HSE06 + spin-orbit coupling gives valence-band holes in monoclinic Pb₃GeO₅ in P2₁ a maximum PF/τ at 300 K of 7.2 ×10¹⁰ W/(m K² s), a maximum PF/τ at 600 K of 16 ×10¹⁰ W/(m K² s) and a maximum PF/τ at 900 K of 21 ×10¹⁰ W/(m K² s). DD-RSH-CAM predicts that a V_Sr center in rhombohedral W₂Zn₂SrBa₃O₁₂ in R3m has a (2+/2-) transition level above the valence band of 1.87 eV and a (2+/2-) transition level below the conduction band of 3.69 eV. r²SCAN+rVV10 with HSE06 band edges predicts that a V_As center in tetragonal SnIn₂MgAs₄ in I-42m (at the chemical potential limit most favorable to the defect) (remark: further charges may be stable) has a ΔH_f (E_F = E_VBM + E_g/2) of 1.96 eV. rMS-RPBEl predicts that a cubic CoLaSrH₆(110) slab in F-43m (slab thickness = 5.1 Å) (remark: doubtful) has a workfunction of 2.64 eV. DFT-HSE06 predicts that Au substituting for Mg in MgVO3 in Cmcm (1 in 6) has a calculated maximum bandgap in the neighbourhood of the Fermi energy of 2.578 eV, a calculated E_gap (HOMO-LUMO) of 2.578 eV, a M_tot per cell of 5 Bohr magnetons and a largest single-site spin moment (m_max) of 0.791 Bohr magnetons. DFT-r2SCAN predicts that Ba5In2Sn5 in C2/m has a formation enthalpy of -0.66 eV atom⁻¹. DFT-r2SCAN predicts that monoclinic Sc₃Y₂Se₆ in C2/m has a ⟨q_Bader⟩(Y) of 1.81 e, a ⟨q_Bader⟩(Sc) of 1.67 e and a ⟨q_Bader⟩(Se) of -1.44 e. DFT-r2SCAN gives orthorhombic PaCuS₃ in Cmcm an electron effective mass of 8.80 m_e. DFT-r2SCAN predicts that Mn2Ni9In in P4/mmm has an unscreened plasma energy of the conduction electrons of 5.04 eV, a smallest principal value of unscreened ħω_p of 4.75 eV, a lowest bulk plasmon energy of 11.19 eV, a −ε′/ε″ (633 nm) of 0.22, a solar absorptance of an opaque sample of 36 % and a T_vis of a 10 nm film of 19 %. r²SCAN+rVV10 predicts that triclinic C₈H₂Ag₅N₅O₉ in P-1 has a stiffness coefficient c11 of 52.3 GPa, a stiffness coefficient c12 of 30.1 GPa, a stiffness coefficient c13 of 31.2 GPa, a stiffness coefficient c22 of 53.9 GPa, a stiffness coefficient c23 of 58.2 GPa and a stiffness coefficient c33 of 83.2 GPa. r²SCAN+rVV10 predicts that C13H13NO2S in P-1 has an electron effective mass along a direction 2° from [011] of 1.9 m_e, an effective mass of electrons at an angle of 13° to the normal of the (100) plane of 8.4 m_e and an electron effective mass along a direction 16° from [1−11] of 43 m_e. optB88-vdW predicts that famatinite Cu₃SbS₄ in I-42m ((100) biaxial strain, ε = +2.4%) has a lowest optical phonon frequency at Γ (imaginary shown as negative) of 64.93 cm-1. r²SCAN+U gives rhombohedral TiNiCa₂O₆ in R-3 (300 K) a lattice thermal conductivity of 3.0 W m-1 K-1, an isotopically pure lattice thermal conductivity of 3.0 W m-1 K-1, a phonon thermal conductivity κ_ph in grains of size 100 nm of 2.9 W m-1 K-1, a lattice thermal diffusivity of 0.98 mm²/s, a C_V per unit volume of 3.04 MJ/(m³ K) and an anharmonic phonon linewidth as a percentage of phonon frequency (weighted by heat capacity) of 4.4. In experiments on Mg2GeSe4 (orthorhombic, Pnma) at ambient pressure, the band gap is 2.02 eV (single crystal). DFT-HSE06 gives cubic Mg₂GeSe₄ in Fd-3m (at p = 4.5 GPa) a calculated E_gap of 0.33 eV. r²SCAN+U predicts that tetragonal Sn₂Ni₂SrO₇ in I4/mmm has an energy offset ΔE to the next same-spin valence band of 0.01 eV. DFT-r2SCAN gives Na2HOCl in P21/m a V/N of 15.1 Å3/atom.